First-principles data

Crystal; Space group; Case; Functional; Remark; Result
monoclinic PtP2O7; P2_1/c, no. 14; holes; r²SCAN+SOC; -; "maximum S²σ/τ at 300 K 5.0 ×10¹⁰ W/(m K² s); maximum S²σ/τ at 600 K 5.5 ×10¹⁰ W/(m K² s)"
rhombohedral V2Te3; R-3c, no. 167; -; DFT-r2SCAN; -; "log-log slope of magnetic moment versus volume 0.56; B 62.7 GPa"
tetragonal Y5Co2Ag; I4/mcm, no. 140; -; DFT-r2SCAN; -; "log-log slope of magnetic moment versus volume 3.58; B 54.3 GPa"
beta-MnTe2O5; -; -; r²SCAN+U; -; "average QTAIM atomic volume of Mn 10.3 Å3; average QTAIM atomic volume of Te 18.1 Å3; average QTAIM atomic volume of O 15.6 Å3"
Rb3K2InCl6; C2/m; -; r²SCAN+rVV10; -; CBM effective mass 0.86 m₀
orthorhombic ScNiC2; Amm2, no. 38; -; DFT-r2SCAN; -; "nearest-neighbour spacing d(C–C) 1.36 Å; shortest Ni–C distance 1.88 Å; shortest Sc–C distance 2.48 Å"
κ-Ga2O3; Pna2_1, no. 33; holes; HSE06+SOC; The holes are so heavy that they may hop rather than move in bands, which the calculation assumes; "S (900 K, doping 1e+18 cm⁻³) 853 μV/K; S (900 K, doping 1e+19 cm⁻³) 654 μV/K; S (900 K, doping 1e+20 cm⁻³) 456 μV/K; S (900 K, doping 1e+21 cm⁻³) 260 μV/K"
orthorhombic Ca2Pt2Cd; Immm, no. 71; -; DFT-r2SCAN; -; "G-modulus 31.1 GPa; Young's modulus (Y) 82.8 GPa; Poisson's ratio (μ) 0.33; ρ_calc 8.69 g/cc; B 78.0 GPa; universal anisotropic index 0.38"
monoclinic MgNpBr6; C2/m, no. 12; -; r²SCAN+rVV10; -; "6d-projected electron count per Np site in the occupied bands 2.2; 5f-projected electron count per Np site in the occupied bands 3.9; centre of gravity of the occupied Np 5f states with respect to the top of the valence band -0.64 eV; 4p-projected electron count per Br site in the occupied bands 5.4; centre of gravity of the occupied Br 4p states with respect to the top of the valence band -1.71 eV"
orthorhombic Ag3CrF8; C222, no. 21; -; r²SCAN+U; -; "main component Vzz of the EFG tensor at Cr 1.35 ×10²¹ V/m²; EFG asymmetry parameter η at the Cr site 0.39; modulus of the chromium nuclear quadrupole coupling e²Qq/h 4.89 MHz; maximum chromium nuclear quadrupole resonance (NQR) frequency 2.51 MHz"
orthorhombic SmTiO3; -; 300 K; r²SCAN+U; -; "phonon thermal conductivity in the a direction inside one 100 nm grain 4.0 W/m·K; lattice thermal conductivity κL of an individual 100 nm crystallite along the b axis 4.5 W/m·K; lattice thermal conductivity along the c axis within a single 100 nm grain 3.9 W/m·K"
a-ZrO2 with a crystalline ScTiN2 metal gate; -; -; r²SCAN with HSE06 band edges; "a learned potential made the glass; doubtful"; p-type Schottky barrier 4.229 eV
orthorhombic La5Rh4; Pnma, no. 62; -; DFT-r2SCAN; -; "5d-projected electron count per La site in the occupied bands 2.1; normalized first moment of the occupied La 5d projected density of states about EF -2.21 eV; 4f-projected electron count per La site in the occupied bands 0.2; normalized first moment of the occupied La 4f projected density of states about EF -1.90 eV; 4d-projected electron count per Rh site in the occupied bands 8.4; normalized first moment of the occupied Rh 4d projected density of states about EF -2.35 eV"
monoclinic Zn2Ti3O8 (31-1); C2/m, no. 12; terminated by O over O and Ti, from the bulk band edges; DFT-r2SCAN; -; surface ionization potential 7.39 eV
trigonal NiAgSn2; P-3m1, no. 164; -; DFT-r2SCAN; -; "bare intraband plasma frequency ħω_p 6.42 eV; unscreened plasma energy (minimum over polarisation directions) 4.70 eV; lowest bulk plasmon energy 13.18 eV; localised surface plasmon Q factor (−ε1/ε2) for 633 nm light 0.31; solar energy absorption of an opaque layer 32 %; visible light transmittance of a 10 nm film 24 %"
tetragonal Co4Ni; I4/m, no. 87; -; DFT-r2SCAN; -; "bare intraband plasma frequency ħω_p 7.09 eV; unscreened plasma energy (minimum over polarisation directions) 7.03 eV; lowest bulk plasmon energy 12.02 eV; localised surface plasmon Q factor (−ε1/ε2) for 633 nm light 0.53; solar energy absorption of an opaque layer 28 %; visible light transmittance of a 10 nm film 22 %"
Ca4Al2Si2O11; C2; -; DFT-r2SCAN; -; CBM effective mass 0.53 m₀
triclinic C16H10CuN12; P-1, no. 2; -; r²SCAN+rVV10; -; effective mass mn* for electrons 14° away from the a axis 37 m₀
V2Pd8Ga; C2/m; -; DFT-r2SCAN; -; worst-axis ρ0λ 24.9 ×10⁻¹⁶ Ω m²
Y3CuGeSe7; P63; Zr on Y's site; r²SCAN with HSE06 band edges; -; "0–0 transition energy for hole capture starting from charge state 0 1.65 eV; relaxation energy E_rel (hole capture, initial charge 0) 0.24 eV; average phonon energy for hole capture in charge state 0 19 meV; Huang–Rhys factor (lower bound) for hole capture in the 0 charge state 12.3; classical NMP hole-capture barrier (initial charge state 0) 2.10 eV; peak photon energy emitted if hole capture by the 0 charge state is radiative 1.41 eV"
Y2C3N6; C2/m; -1.2% biaxial strain in the (001) plane; LC-ωPBE; -; mean atomic volume 12.4 Å³/atom
monoclinic Ba2GdBiO6; C2/m, no. 12; recoil-free γ-ray resonance absorption by gadolinium-155; DFT-r2SCAN; -; "Gd isomer shift relative to the SmPd3 source 0.46 mm/s; Gd quadrupole coupling constant -0.98 mm/s; main component Vzz of the EFG tensor at Gd -2.22 ×10²¹ V/m²; EFG asymmetry parameter η at the Gd site 0.84"
monoclinic Co4PdCu; Cm, no. 8; -; MACE-MPA-0 (machine-learned potential); -; "isotropic shear modulus μ (Hill approximation) 84.92 GPa; E_VRH 220.4 GPa; νH 0.298; aggregate compressional wave velocity VP 5.604 km s⁻¹; transverse elastic wave velocity in the polycrystal 3.007 km s⁻¹; Debye temperature from elastic wave velocities 437.2 K"
tetragonal RhPdGa2; P4/mmm, no. 123; -; DFT-r2SCAN; -; worst-axis ρ0λ 13.1 ×10⁻¹⁶ Ω m²
monoclinic MnBr4; P2/c, no. 13; -; r²SCAN+U+rVV10; -; mean atomic volume 27.2 Å³/atom
orthorhombic Ca5SbP2; Fmmm, no. 69; substitutional Bi on the P site (Bi_P), 1 out of 8; DFT-r2SCAN; -; substitution energy E_sub 1.46 eV
orthorhombic MoPt; Pmma, no. 51; under uniaxial strain of -1% in the [001] direction; MEAM (force field); without LO-TO splitting; highest optical phonon frequency at Γ 341 cm^-1
triclinic SrAgW2O8; P-1, no. 2; -; r²SCAN shifted to the HSE06 gap; -; "refractive index at 589 nm for light polarized at 48° to b 1.49; real part of the refractive index at 589 nm with the electric field 31° off the a axis 1.85; 589 nm refractive index for polarization 35° off the c-axis 2.08"
rhombohedral Sr3Ce(CO3)3(PO4); R3m, no. 160; -; DFT-HSE06; -; largest sphere-integrated Ce moment magnitude 0.94 μ_B
Ga4Al2Sn; P-1; -; DFT-r2SCAN; -; mean atomic volume 18.9 Å³/atom
rhombohedral Mn2Co5Ga3; R-3m, no. 166; -; DFT-r2SCAN; -; "Mn 3d partial density of states at the Fermi level per eV per Mn atom 0.41; Co 3d partial density of states at the Fermi level per eV per Co atom 0.55; Ga 4s partial density of states at the Fermi level per eV per Ga atom 0.020; Ga 4p partial density of states at the Fermi level per eV per Ga atom 0.18"
TiIrBe2; Fm-3m; (331) surface; DFT-r2SCAN; -; surface energy γ 2.53 J/m^2